## PtZn7Ag (Fmm2)
HSE06 results
unit cell volume: 536.7 Å³
number of atoms in the cell: 36
volume per atom: 14.91 Å³

## hcp Ni (P63/mmc)
GGA-PBE results
volume of the conventional unit cell (2 atoms): 21.82 Å³
volume per atom: 10.91 Å³